Computed values

Task: estimate the HSE06 hybrid DFT result for K2MgCdAs2 [P-4m2].
Answer: calculated E_gap 1.3 eV

Task: estimate the r2SCAN meta-GGA result for Cu₄Ni₂Sc [No. 139].
Answer: calculated E_gap 0.0 eV

Task: estimate the HSE06 hybrid DFT result for KPt2S3 [R-3m].
Answer: calculated E_gap 2.1 eV

Q: What does HSE06 hybrid DFT give for CdCsPmTe₃ [No. 63] (remark: 4f levels left out)?
A: The calculated E_gap is 2.1 eV.

Q: What does r2SCAN+rVV10 give for Sc2Se2S [C2/m]?
A: The calculated E_gap is 0.9 eV.

Q: What does HSEsol give for Pd2B [C2/m]?
A: The calculated E_gap is 0.0 eV.

Q: What does vdW-DF2 give for Sc3ZnN [Cmcm]?
A: The calculated E_gap is 0.0 eV.

Q: What does CAM-B3LYP give for RbAuF6 [R-3m] (on the lattice of CsAuF6)?
A: The calculated E_gap is 8.1 eV.